First-principles data

| Formula | Space group | Method | Result |
|---|---|---|---|
| Ag4Au3In2 | C2/m | r²SCAN | energy above hull 27 meV/atom; cohesive energy 3.08 eV/atom; states at Fermi level 0.26 per eV per atom; unenhanced Sommerfeld coefficient 5.58 mJ/(mol K²); density 12.66 g/cm³; formation energy with spin-orbit coupling -0.126 eV/atom |
| ZnV2O4 | I41/a | r2SCAN+U | vibrational entropy (50 K) 4.2 J/(mol K); vibrational entropy (100 K) 21.7 J/(mol K); vibrational entropy (200 K) 70.0 J/(mol K); vibrational entropy (298 K) 116.2 J/(mol K); vibrational entropy (600 K) 219.8 J/(mol K); vibrational entropy (1000 K) 305.2 J/(mol K) |